Computed values

1. CuAlTe₁.₂₅S₀.₇₅ (I4̄2d), random substitutional alloy: hybrid DFT (HSE06) calculated band gap with spin-orbit coupling 1.94 eV, calculated gap bowing 2.39 eV
2. ZrTi2SnC (P4/mmm): DFT (r2SCAN) calculated band gap with spin-orbit coupling 0.00 eV